crystal; symmetry; system; method; 600 K Seebeck coefficient when doped to 1e+18 carriers per cubic centimeter [μV K⁻¹]; 600 K Seebeck coefficient when doped to 1e+19 carriers per cubic centimeter [μV K⁻¹]; 600 K Seebeck coefficient when doped to 1e+20 carriers per cubic centimeter [μV K⁻¹]
AlCuBr4; P-42c; free carriers (electrons); HSE06 + spin-orbit coupling; -440; -247; -90